Calculated properties

| Compound | Space group | System | Theory | Remark | Result |
|---|---|---|---|---|---|
| cubic ZnTe | - | P_Te–N_Te center | HSE06 | - | E_b for Fermi level in the middle of the gap (> 0 is attractive) -0.42 eV; E_b for Fermi level at the conduction band minimum (> 0 is attractive) -0.42 eV; E_b for neutral defects (> 0 is attractive) 0.20 eV |
| H-terminated diamond (001)/Ti₃AlC₂ interface | - | - | r2SCAN with HSE06 band edges | this method failed its lab check | n-type Schottky barrier 4.86 eV |
| Lu₃AlO₆(11-20) surface | R-3 | - | r2SCAN | - | surface formation energy 1.6 J/m² |
| Sr₃(AsO₄)₂ | R-3c | spin polarization neglected | r2SCAN | - | theoretical density 4.96 g cm⁻³; E_coh per atom 5.12 eV/atom |
| cubic ZnS (110) on top of orthorhombic Bi₂GeO₅ (100), lattice match 2 | - | - | r2SCAN+rVV10 | - | ideal work of separation (W_sep) 0.505 J/m²; shortest interatomic distance across the interface 1.99 Å; interface dipole barrier -0.0983 eV |
| Cd₂ZnSe₂S | Cmc2₁ | Se_S, at the allowed chemical potentials that minimize its formation energy | r2SCAN+rVV10 with HSE06 band edges | Its formation energy is below zero at every Fermi level, so either the crystal takes up this defect in bulk, or a competing phase that would limit it isn't listed | defect formation energy at the valence band maximum (q = 0) -0.13 eV |
| MnB | I4₁/amd | - | r2SCAN | - | elastic constant C11 468 GPa; elastic constant C12 146 GPa; elastic constant C13 123 GPa; elastic constant C33 532 GPa; elastic constant C44 206 GPa; elastic constant C66 233 GPa |
| Sc₂PdAg | Fm-3m | - | MACE-MPA-0 (machine-learned potential) | - | lowest zone-centre optic mode frequency (negative when imaginary) 45.69 cm^-1 |